Computed values

Task: estimate the PET-OMat-S (machine-learned potential) result for Nb4AlGaC2 (P-3m1) (2 + 2 superlattice).
Answer: bulk modulus 167 GPa

Task: estimate the r2SCAN meta-GGA result for RbIn2SbO6 (R-3).
Answer: bulk modulus 53 GPa